Simulation summary

r2SCAN run on Sr4CdSi7 (space group P3m1) finished: unit cell volume = 290.0 Å³, number of atoms in the cell = 12
rev-vdW-DF2 run on Ta₂W₂S₃Se₅ (space group Cm) finished: unit cell volume (24 atoms) = 488.5 Å³
OFR2 run on PtAlSi (space group F-43m) finished: unit cell volume (12 atoms) = 193.9 Å³
r2SCAN run on Au₂CoSn (space group P4/mmm) (remark: doubtful: it relaxed to a cell whose proportions differ from the given one's by over 8%) finished: unit cell volume (Z = 1) = 71.60 Å³, volume per atom = 17.90 Å³
PBEsol run on Ca₄Nb₄SnGe₃ (space group Amm2) finished: unit cell volume = 527.4 Å³, number of formula units Z = 2, volume per atom = 21.98 Å³
SevenNet-l3i5 (machine-learned potential) run on NbBiO5 (space group Cc) finished: unit cell volume = 379.2 Å³, number of atoms in the cell = 28
r2SCAN+U run on Li2Zn6FeGaO8(CO3)2 (space group Pc) finished: unit cell volume = 578.2 Å³, number of formula units Z = 2, volume per atom = 11.12 Å³
PBEsol run on CoNi₃Pt₄ (space group I4/mmm) finished: unit cell volume (Z = 2) = 205.9 Å³